DFT results

| Formula | Symmetry | Functional | Remark | Net moment [μB/formula unit] |
|---|---|---|---|---|
| LaPtAu intermetallic | P-62m | r²SCAN+rVV10 | - | 0.00 |
| silver manganese selenide AgMnSe<sub>2</sub> | I-42d | DFT-PBEsol | not the ground state | 0.00 |
| Zr<sub>4</sub>Ru intermetallic | I4/m | DFT-r2SCAN | - | 0.00 |
| manganese chromium oxide MnCr<sub>2</sub>O<sub>7</sub> | R-3 | r²SCAN+U | - | 0.00 |
| Bi<sub>4</sub>O<sub>4</sub>STe | P2/m | DFT-HSE06 | - | 0.00 |
| Se<sub>16</sub>SnTcTi<sub>2</sub>Zr<sub>4</sub> | C2/m | r²SCAN+rVV10 | the magnetic order is undecided | 2.98 |
| titanium tantalum vanadium sulfide TiTa<sub>2</sub>VS<sub>8</sub> | P2/m | HSE06+D3(BJ) | another spin order may be lower | 1.90 |
| rubidium mercury titanium fluoride RbHg<sub>2</sub>TiF<sub>6</sub> | P312 | r²SCAN+U | - | 0.00 |
| tetragonal O<sub>3</sub>PbV | - | DFT-r2SCAN | other calculations of this phase find no net moment | 1.0 |
| barium zinc antimonide Ba<sub>2</sub>ZnSb<sub>2</sub> | Ibam | r²SCAN+rVV10 | - | 0.00 |
| lanthanum copper manganese oxide La<sub>2</sub>CuMnO<sub>6</sub> | P-1 | r²SCAN+U | - | 0.00 |
| cadmium tin chloride CdSn<sub>2</sub>Cl<sub>6</sub> | R-3m | r²SCAN+rVV10 | - | 0.00 |
| V<sub>6</sub>Mo<sub>5</sub>Rh intermetallic | Immm | DFT-r2SCAN | - | 0.00 |
| tantalum rhodium germanide Ta<sub>2</sub>Rh<sub>5</sub>Ge | Pbam | DFT-r2SCAN | - | 0.00 |
| As<sub>3</sub>GeInZn | Cm | DFT-r2SCAN | - | 0.00 |
| Al4Si33C36 | P3m1 | DFT-r2SCAN | - | 0.00 |
| CaNi<sub>2</sub>Ga<sub>2</sub> intermetallic | I4/mmm | DFT (LDA) | - | 0.00 |
| lanthanum neodymium tin oxide LaNd<sub>2</sub>SnO | P4/mmm | DFT (LDA) | another spin order may be lower | 7.70 |
| CsFe2GeAs | I4mm | DFT-r2SCAN | - | 0.00 |
| Co<sub>3</sub>Cu<sub>5</sub>In<sub>16</sub> intermetallic | P4/mmm | DFT-r2SCAN | - | 0.00 |
| Cs<sub>2</sub>Cu<sub>2</sub>O<sub>6</sub>SnTi | P2<sub>1</sub>/m | r²SCAN+rVV10 | - | 0.00 |
| strontium manganese oxide Sr<sub>7</sub>Mn<sub>7</sub>O<sub>20</sub> | P2/m | r²SCAN+U | - | 0.00 |
| Ni3Pb2S2 | R-3m | r²SCAN+rVV10 | - | 0.00 |
| InMgN<sub>18</sub>Si<sub>16</sub>Ti<sub>36</sub> | Amm2 | DFT-r2SCAN | - | 0.00 |
| FGe<sub>24</sub>O<sub>71</sub>Si<sub>11</sub>Tl | P1 | DFT-r2SCAN | - | 0.00 |
| zinc beryllium fluoride ZnBeF<sub>4</sub> | I4<sub>1</sub>/amd | PBE0 | - | 0.00 |
| Zn₄KP₃ | No. 166 | DFT-r2SCAN | - | 0.00 |
| Tl3NpF8 | Pm-3m | DFT-r2SCAN | - | 0.00 |
| manganese mercury telluride Mn<sub>3</sub>HgTe<sub>4</sub> | Pm | r²SCAN+rVV10 | not the ground state | 15.00 |
| CrIr3 | Pm-3m | r²SCAN+SOC | - | 1.47 |
| cadmium zinc manganese oxide CdZnMn<sub>4</sub>O<sub>8</sub> | F222 | LDA+U | - | 0.00 |
| GaZr5O8 | P-4m2 | DFT-PBE | - | 0.00 |